Fe5(PO4)4 in P-1 / r2SCAN+U / volume of the conventional unit cell 304.8 Å³ / number of formula units Z 1 / volume per atom 12.19 Å³
trigonal TlSrInCl₆ (thallium strontium indium chloride) in P3̄1c / r2SCAN+rVV10 / unit cell volume 564.1 Å³ / number of atoms in the cell 18
Dy-211 (BaDy₂CuO₅) / PBE0 / unit cell volume 490.3 Å³ / number of formula units Z 4
tetragonal SrCu₂O₂ (strontium copper oxide) in I4₁/amd / PBE+D4 / cell volume V 298.2 Å³ / number of atoms in the cell 20
monoclinic Ag₃SnF₇ (silver tin fluoride) in Cm / LDA / volume of the conventional unit cell 283.9 Å³ / number of atoms in the cell 22
trigonal InGa₅As₆ (indium gallium arsenide) in P31m / PBEsol / unit cell volume (12 atoms) 281.8 Å³
ZrTaC2 in P4/mmm / PBE / unit-cell volume 48.03 Å³ / number of atoms in the cell 4 / volume per atom 12.01 Å³
vacancy-ordered double perovskite K₂SnBr₆ in Fm3̄m / r2SCAN / cell volume 1204 Å³ / number of formula units Z 4 / volume per atom 33.45 Å³
hexagonal SiC in P6₃/mmc / non-SCC DFTB (tight binding) / unit-cell volume (Z = 2) 46.02 Å³ / volume per atom 11.50 Å³
cubic intermetallic TiNbAl₄ in F4̄3m / r2SCAN / unit-cell volume 377.9 Å³ / number of atoms in the cell 24
rhombohedral intermetallic La₂Ni₁₅Ag₂ in R3̄m / r2SCAN / cell volume V (hexagonal axes, 57 atoms) 762.7 Å³ / volume per atom 13.38 Å³
MnSn2 in I4/mcm / PBEsol / unit cell volume (Z = 4) 225.0 Å³
orthorhombic intermetallic CaYIr₂Ga in Imm2 / PET-MAD-S 1.6 (machine-learned potential) / volume of the unit cell 201.8 Å³ / number of atoms in the cell 10
trigonal Cd₇ZnTe₈ (cadmium zinc telluride) in P3m1 / PET-OMat-S (machine-learned potential) / unit cell volume 568.0 Å³ / number of formula units Z 1
trigonal MoSi₇C₈ in P3m1 / PBEsol / volume of the conventional unit cell 170.6 Å³ / number of formula units Z 1
Rb3AuGe4 in Pmmn / r2SCAN / cell volume 531.1 Å³ / number of formula units Z 2
brownmillerite-type Ca₂Fe₂O₅ / r2SCAN / volume of the conventional unit cell (36 atoms) 443.9 Å³
orthorhombic ordered PbS₀.₅Se₀.₅ in Pmn2₁ / PBEsol / conventional cell volume 216.0 Å³ / number of atoms in the cell 8
monoclinic intermetallic Nb₂CoPd₃ in C2 / r2SCAN / volume of the conventional unit cell (12 atoms) 179.0 Å³
monoclinic intermetallic Co₂Ag₂Ir₃ in Cm / HSE06 (remark: doubtful: it relaxed to a cell whose proportions differ from the given one's by over 8%) / unit cell volume (Z = 2) 207.2 Å³ / volume per atom 14.80 Å³
tetragonal Fr₂TaOCl₅ in I4mm / PET-MAD-S 1.6 (machine-learned potential) / unit-cell volume 542.1 Å³ / number of atoms in the cell 18
orthorhombic ZnGaPS in Pmn2₁ / HSE06 / unit cell volume 161.9 Å³ / number of formula units Z 2 / volume per atom 20.24 Å³
triclinic AuGaTe₃ (gold gallium telluride) in P1̄ / PBEsol / unit cell volume (Z = 2) 288.4 Å³ / volume per atom 28.84 Å³
monoclinic Tl₂ZrSe₃ (thallium zirconium selenide) in P2₁/m / PBEsol / unit cell volume 325.8 Å³ / number of formula units Z 2